Simulation summary

Within r2SCAN, for the best-conducting or the mean polarisation, the yttrium zirconium nitride Y2ZrN3 in P-3m1 is found to have a photon energy at which transitions between bands give an ε2 of 1 for the best-conducting or the mean polarisation of 0.37 eV and an energy of the lowest plasmon for the best-conducting or the mean polarisation of 1.95 eV.